Simulation summary

GGA-PBE predicts that rock-salt ScN (Fm-3m) has a Poisson's ratio from the Hill-averaged bulk and shear moduli of 0.191, an aggregate compressional wave velocity VP of 9.769 km s⁻¹, an isotropic aggregate VS of 6.037 km s⁻¹ and a Debye temperature from elastic constants of 877.5 K. In experiments on it, the Debye temperature is 721 K.